With PET-OMat-S (machine-learned potential), we obtain for tetragonal Se7S [I4/mmm] a unit cell volume of 352.6 Å³, a number of atoms in the cell of 16 and a volume per atom of 22.04 Å³.

Calculations on trigonal GaAlSb2 [P3m1] with DFT (r2SCAN) yield a unit cell volume of 116.6 Å³ and a number of formula units Z of 1.

With DFT (r2SCAN), we obtain for Pt4GeHf [P-6m2] a unit cell volume (Z = 1) of 97.73 Å³ and a volume per atom of 16.29 Å³.

With DFT (r2SCAN), we obtain for cubic MoRe [Pm-3m] a cell volume V of 30.44 Å³ and a number of formula units Z of 1.